{"formula": "MnRuTe4", "sg": "P2/m, No. 10", "xc": "r²SCAN", "total spin moment [μB per formula unit]": 0.00}
{"formula": "V2TiO5", "sg": "Cmcm, No. 63", "xc": "HSE", "remark": "other calculations of this phase find no net moment", "total magnetic moment [μB per formula unit]": 4.0}
{"formula": "Li2AlO2F", "sg": "P63/mmc, No. 194", "xc": "r²SCAN", "net magnetic moment [μB per formula unit]": 0.00}
{"formula": "Cs2NaSbCl6", "sg": "R3m, No. 160", "xc": "r²SCAN+rVV10", "net moment [μB/formula unit]": 0.00}
{"formula": "Ta3Tc3BP2", "sg": "P-62m, No. 189", "xc": "r²SCAN", "total magnetic moment per formula unit [μB]": 0.00}
{"formula": "Li4Ca3Ge2N6", "sg": "C2/m, No. 12", "xc": "r²SCAN", "total spin moment [μB/formula unit]": 0.00}
{"formula": "Fe3Ni2Pd2", "sg": "Cmmm, No. 65", "xc": "r²SCAN", "magnetic moment [μB per formula unit]": 11.43}
{"formula": "wurtz-stannite Li2CdGeS4", "xc": "HSE", "magnetic moment [μB/formula unit]": 0.00}
{"formula": "Fe3ZnN", "sg": "R-3m, No. 166", "xc": "r²SCAN", "net magnetic moment [μB/formula unit]": 0.00}
{"formula": "La11Cr4HfN20", "sg": "P4, No. 75", "xc": "r²SCAN", "remark": "the magnetic order is undecided", "M_tot [μB per formula unit]": 0.89}
{"formula": "Ba2LaNiO5", "sg": "Ima2", "xc": "r²SCAN+U", "M_tot per f.u. [μB]": 0.00}
{"formula": "SrTl2Al2", "sg": "I4/mmm, No. 139", "xc": "r²SCAN+rVV10", "total spin moment per formula unit [μB]": 0.00}